{"formula": "LaRh3", "sg": "R-3m", "xc": "GGA-PBEsol", "volume of the conventional unit cell (hexagonal axes) [Å³]": 633.8, "number of atoms in the cell": 36}
{"formula": "Pt4GeSe5", "sg": "R-3m", "xc": "GGA-PBEsol", "cell volume (hexagonal axes) [Å³]": 545.4, "number of formula units Z": 3, "volume per atom [Å³]": 18.18}
{"formula": "CoTeMoO6", "sg": "P2_12_12, #18", "xc": "r2SCAN+rVV10", "remark": "not the ground state", "unit cell volume (Z = 2) [Å³]": 229.8}
{"formula": "FeKCs2F6 double perovskite", "xc": "r2SCAN+U", "volume of the conventional unit cell (40 atoms) [Å³]": 739.6}
{"formula": "CeKGeS4", "sg": "P2_1, #4", "xc": "r2SCAN+rVV10", "conventional cell volume (14 atoms) [Å³]": 362.7}
{"formula": "AlGaInAs3", "sg": "P3m1, #156", "xc": "MACE-MPA-0+D3(BJ) (machine-learned potential)", "unit cell volume (6 atoms) [Å³]": 147.5, "volume per atom [Å³]": 24.59}
{"formula": "alpha-Sn2P2O7", "sg": "P2_1/c, #14", "xc": "DFT-LDA", "unit-cell volume [Å³]": 316.2, "number of formula units Z": 2, "volume per atom [Å³]": 14.37}
{"formula": "Pt3TiS3TeSe4", "sg": "Cm, #8", "xc": "rev-vdW-DF2", "cell volume (Z = 2) [Å³]": 505.7}
{"formula": "SnFeBa2O6", "sg": "P4mm, #99", "xc": "r²SCAN", "conventional cell volume (10 atoms) [Å³]": 133.1}
{"formula": "Zn4MgS4Se", "sg": "R3m, #160", "xc": "r²SCAN", "unit cell volume (hexagonal axes) [Å³]": 624.0, "number of formula units Z": 3}
{"formula": "PbMgCd2Zn2Se6", "sg": "Cm", "xc": "WC", "remark": "doubtful: this method may have relaxed the cell to another structure than the given one", "cell volume V [Å³]": 615.3, "number of atoms in the cell": 24, "volume per atom [Å³]": 25.64}
{"formula": "PdRhYSi2", "sg": "I-4m2, #119", "xc": "r²SCAN", "conventional cell volume [Å³]": 165.2, "number of atoms in the cell": 10, "volume per atom [Å³]": 16.52}
{"formula": "PtOF2", "sg": "Cmc2_1, #36", "xc": "r2SCAN+D4", "conventional cell volume (16 atoms) [Å³]": 190.6}
{"formula": "Cu4ScAs2", "sg": "P4_2/mnm, #136", "xc": "r²SCAN", "cell volume V [Å³]": 203.5, "number of formula units Z": 2}
{"formula": "AuRu", "sg": "P-3m1, #164", "xc": "DFT-LDA", "unit-cell volume (4 atoms) [Å³]": 60.28, "volume per atom [Å³]": 15.07}
{"formula": "ReTi2Al3La3Sr3O18", "sg": "Cm, #8", "xc": "HSE", "volume of the conventional unit cell [Å³]": 685.2, "number of formula units Z": 2}
{"formula": "GaIrCoTi", "sg": "F-43m, #216", "xc": "r²SCAN", "unit cell volume [Å³]": 216.2, "number of formula units Z": 4, "volume per atom [Å³]": 13.51}
{"formula": "MoNi", "sg": "P4/nmm", "xc": "r²SCAN", "cell volume [Å³]": 52.04, "number of formula units Z": 2, "volume per atom [Å³]": 13.01}
{"formula": "NaHSe", "sg": "Cc", "xc": "r²SCAN", "remark": "doubtful: it relaxed to a cell whose proportions differ from the given one's by over 8%", "unit cell volume [Å³]": 297.7, "number of atoms in the cell": 12}
{"formula": "ordered GaP0.2As0.4Sb0.4", "sg": "R3m, #160", "xc": "PET-OMAD-S (machine-learned potential)", "volume of the conventional unit cell (hexagonal axes) [Å³]": 731.7, "number of atoms in the cell": 30}
{"formula": "Hf2CrNi", "sg": "P4/mmm", "xc": "r²SCAN", "conventional cell volume [Å³]": 65.52, "number of formula units Z": 1}
{"formula": "TiRu3Al6", "sg": "Amm2", "xc": "r²SCAN", "unit cell volume [Å³]": 281.7, "number of formula units Z": 2}
{"formula": "ordered CdSnAs1.5P0.5", "sg": "C2, #5", "xc": "r²SCAN", "unit cell volume (16 atoms) [Å³]": 442.1, "volume per atom [Å³]": 27.63}
{"formula": "CdCu2SiTe3Se", "sg": "Cm, #8", "xc": "r²SCAN", "unit-cell volume [Å³]": 424.5, "number of formula units Z": 2}